Computed values

tetragonal Li2CrF4 (P4/mcc, #124) by r2SCAN+U => unit cell volume (Z = 2) 199.2 Å³
monoclinic SnGeTe (P21/m, #11) by rVV10 => cell volume 199.5 Å³, number of formula units Z 2
double perovskite La2MgIrO6 by DFT-r2SCAN => volume of the unit cell (20 atoms) 248.8 Å³
Ag2HgGeTe4 (I-4) by r2SCAN+rVV10 => unit cell volume (16 atoms) 507.0 Å³, volume per atom 31.69 Å³
triclinic FeW2O6 (P-1, #2) by r2SCAN+U => unit cell volume 216.0 Å³, number of atoms in the cell 18
orthorhombic SrCo2Nb2O9 (Cmc21, #36) by PBE+U => cell volume V (Z = 4) 738.6 Å³
CsNaPo (P4/nmm) by DFT-PBEsol => cell volume 250.2 Å³, number of formula units Z 2
orthorhombic ordered Ta2.5Nb0.5N5 (Amm2, #38) by PET-OMat-S (machine-learned potential) => unit cell volume 417.8 Å³, number of atoms in the cell 32
YCoNi3B (C222) by DFT-PBEsol => cell volume V (24 atoms) 285.5 Å³
Cu2TiSe3 (C2/m) by DFT-r2SCAN => volume of the unit cell 469.1 Å³, number of formula units Z 4
tetragonal Hf2Nb2Zn (I4/mmm, #139) by OFR2 => unit cell volume (10 atoms) 183.6 Å³
rhombohedral ordered Ga0.4Al0.6P0.4As0.6 (R3m, #160) by DFT-PBE => unit cell volume (hexagonal axes, 30 atoms) 674.8 Å³
orthorhombic LiAgO (Cmme, #67) by DFT-r2SCAN => cell volume V (Z = 4) 146.8 Å³
chalcopyrite AgGaSe2 (I-42d) by vdW-DF-C09 => volume of the conventional unit cell (Z = 4) 404.7 Å³
tetragonal ordered Cd0.5Zn0.5S (P-4m2, #115) by PBEsol+U => unit-cell volume (4 atoms) 86.44 Å³
1T-hafnium diselenide (P-3m1, #164) by r2SCAN+rVV10 => volume of the conventional unit cell (3 atoms) 75.61 Å³